First-principles data

DFT-r2SCAN predicts that Ba3In2Ga2Ge4 (space group P-3m1) has an electrons per atom (filled shells, Ge 4p) of 3.3 and a band centre from the Fermi level (filled shells, Ge 4p) of -2.66 eV. DFT-r2SCAN gives monoclinic BiSc6P2S3 (space group C2/m) an electrons per atom (filled shells, Sc 3d) of 1.9, a band centre from the Fermi level (filled shells, Sc 3d) of -3.23 eV, an electrons per atom (filled shells, Bi 6s) of 1.6, a band centre from the Fermi level (filled shells, Bi 6s) of -11.56 eV, an electrons per atom (filled shells, Bi 6p) of 3.9 and a band centre from the Fermi level (filled shells, Bi 6p) of -2.80 eV. r2SCAN+rVV10 gives orthorhombic La4SbNSe2 (space group Cmcm) an electrons per atom (filled shells, Sb 5p) of 3.8, a band centre from the Fermi level (filled shells, Sb 5p) of -2.21 eV, an electrons per atom (filled shells, N 2p) of 3.8, a band centre from the Fermi level (filled shells, N 2p) of -2.92 eV, an electrons per atom (filled shells, Se 4p) of 4.5 and a band centre from the Fermi level (filled shells, Se 4p) of -4.34 eV. r2SCAN+U+rVV10 gives NiPd2I6 (space group C2/m) an electrons per atom (filled shells, Ni 3d) of 8.4, a band centre from the Fermi level (filled shells, Ni 3d) of -4.11 eV, an electrons per atom (filled shells, Pd 4d) of 9.1, a band centre from the Fermi level (filled shells, Pd 4d) of -2.73 eV, an electrons per atom (filled shells, I 5p) of 5.2 and a band centre from the Fermi level (filled shells, I 5p) of -2.93 eV. DFT-r2SCAN predicts that tetragonal Pd3MnCa2As4 (space group P-4m2) has an electrons per atom (filled shells, Mn 3d) of 5.5, a band centre from the Fermi level (filled shells, Mn 3d) of -3.24 eV, an electrons per atom (filled shells, Pd 4d) of 9.3, a band centre from the Fermi level (filled shells, Pd 4d) of -3.50 eV, an electrons per atom (filled shells, As 4s) of 1.7 and a band centre from the Fermi level (filled shells, As 4s) of -11.34 eV. r2SCAN+rVV10 predicts that CaIn2As (space group Amm2) has an electrons per atom (filled shells, In 5s) of 1.3, a band centre from the Fermi level (filled shells, In 5s) of -5.18 eV, an electrons per atom (filled shells, In 5p) of 1.9, an electrons per atom (filled shells, As 4s) of 1.7, a band centre from the Fermi level (filled shells, As 4s) of -10.77 eV and an electrons per atom (filled shells, As 4p) of 4.2. DFT-r2SCAN gives rhombohedral AmLi4Sb2 (space group R-3m) an electrons per atom (filled shells, Am 6d) of 1.8, an electrons per atom (filled shells, Am 5f) of 6.9, a band centre from the Fermi level (filled shells, Am 5f) of -0.46 eV, an electrons per atom (filled shells, Sb 5s) of 1.5, a band centre from the Fermi level (filled shells, Sb 5s) of -9.40 eV and an electrons per atom (filled shells, Sb 5p) of 4.4. DFT-r2SCAN gives monoclinic AgErBaS3 (space group C2/m) an electrons per atom (filled shells, Ag 4d) of 9.9, a band centre from the valence band top (filled shells, Ag 4d) of -3.33 eV, an electrons per atom (filled shells, Ba 5p) of 6.0, a band centre from the valence band top (filled shells, Ba 5p) of -12.56 eV, an electrons per atom (filled shells, Er 5d) of 1.8 and an electrons per atom (filled shells, S 3p) of 5.0.